Pb₂NiUS₅ [#36] was studied in r2SCAN meta-GGA, where its Ni spin moment magnitude (with SOC) equals 1.14 μ_B, its U spin moment magnitude (with SOC) equals 1.43 μ_B and its total spin magnetization with SOC equals 0.11 μB per formula unit.
V2IrSi2 [P4/mbm] was studied in r2SCAN meta-GGA, where its V spin moment magnitude (with SOC) equals 1.35 μ_B.
Rb2Pt3PuO12 [R-3m] was studied in r2SCAN meta-GGA, where its Pt spin moment magnitude (with SOC) equals 0.25 μ_B, its Pu spin moment magnitude (with SOC) equals 1.14 μ_B and its total spin magnetization with SOC equals 1.58 μB per formula unit.
Within r2SCAN meta-GGA, Tl₂Rh₂NpS₆ [#12] is found to have a Np spin moment magnitude (with SOC) of 2.77 μ_B.
LaTiTeO6 [P312] was studied in r2SCAN meta-GGA, where its Ti spin moment magnitude (with SOC) equals 0.20 μ_B.
TaNb₁₄V [#123] was studied in r2SCAN meta-GGA, where its V spin moment magnitude (with SOC) equals 1.77 μ_B.
NaTl3Fe2Cl8 [C2] was studied in r²SCAN+U+rVV10, where its Fe spin moment magnitude (with SOC) equals 3.47 μ_B.
Within r2SCAN meta-GGA, MnFe₃Ir₁₂ [#123] is found to have a Mn spin moment magnitude (with SOC) of 3.39 μ_B and a Fe spin moment magnitude (with SOC) of 3.22 μ_B.
Within r2SCAN meta-GGA, Ba2MnPt4Sb3 [P-4m2] is found to have a Mn spin moment magnitude (with SOC) of 4.20 μ_B.
SnVTe₄ [#12] was studied in r²SCAN+rVV10, where its V spin moment magnitude (with SOC) equals 1.79 μ_B.
Within r2SCAN meta-GGA, Hf₂Zr₃Fe₂ [#12] is found to have a Fe spin moment magnitude (with SOC) of 1.30 μ_B.
Within r2SCAN meta-GGA, GdPtSbO₆ [#149] is found to have a Gd spin moment magnitude (with SOC) of 6.85 μ_B and a total spin magnetization with SOC of 6.97 μB per formula unit.
Within r²SCAN+rVV10, LaUO₂I₂ [#99] is found to have a U spin moment magnitude (with SOC) of 2.22 μ_B.
Within r2SCAN meta-GGA, GdNi4Au [F-43m] is found to have a Gd spin moment magnitude (with SOC) of 7.06 μ_B, a Ni spin moment magnitude (with SOC) of 0.48 μ_B and a total spin magnetization with SOC of 5.51 μB per formula unit.
Within r2SCAN meta-GGA, HfCo₂Ir [#123] is found to have a Co spin moment magnitude (with SOC) of 1.50 μ_B.
Ni₅IrZn₄ [#123] was studied in r2SCAN meta-GGA, where its Ir spin moment magnitude (with SOC) equals 0.56 μ_B and its total spin magnetization with SOC equals 1.35 μB per formula unit.
Within r²SCAN+rVV10, CuOs₂F₁₂ [#2] is found to have a Cu spin moment magnitude (with SOC) of 0.74 μ_B and an Os spin moment magnitude (with SOC) of 1.25 μ_B.
Within r²SCAN+U+rVV10, CsVI₃ [#194] is found to have a V spin moment magnitude (with SOC) of 2.66 μ_B.
Within r²SCAN+U, Fr₂MnF₆ [#225] is found to have a Mn spin moment magnitude (with SOC) of 2.50 μ_B and a total spin magnetization with SOC of 3.00 μB per formula unit.
MnTeI [#59] was studied in r²SCAN+rVV10, where its Mn spin moment magnitude (with SOC) equals 4.12 μ_B, its Te spin moment magnitude (with SOC) equals 0.18 μ_B and its total spin magnetization with SOC equals 4.03 μB per formula unit.
Rb₂UZr₂Se₆ [#12] was studied in r²SCAN+rVV10, where its U spin moment magnitude (with SOC) equals 2.28 μ_B, its Zr spin moment magnitude (with SOC) equals 0.33 μ_B and its total spin magnetization with SOC equals 3.81 μB per formula unit.
Fr2CuCrSe4 [Fddd] was studied in r²SCAN+rVV10, where its Cr spin moment magnitude (with SOC) equals 1.62 μ_B and its total spin magnetization with SOC equals 1.02 μB per formula unit.
CsFeScTe₃ [#11] was studied in r²SCAN+rVV10, where its Fe spin moment magnitude (with SOC) equals 3.33 μ_B.
Within r2SCAN meta-GGA, Ra₄Ni₃CoS₈ [#38] is found to have a Ni spin moment magnitude (with SOC) of 1.26 μ_B and a Co spin moment magnitude (with SOC) of 2.26 μ_B.